- Mo₂Cr₂C₃ (space group C2/m), uniaxial strain ∥ [010]: -1.5%: DFT-r2SCAN density of states within about 0.2 eV of the Fermi level 0.635 states/eV per atom, energy relative to the unstrained cell 2.618 meV/atom, uniaxial stress, positive in tension -5.505 GPa
- AlInAs₂ (100) [P4̄m2] [zincblende (110)]/Lu₂Ti₂O₇ (110) [Fd3̄m] interface: r2SCAN+rVV10 work of separation 0.643 J/m², shortest distance across 1.74 Å, interface dipole 0.268 eV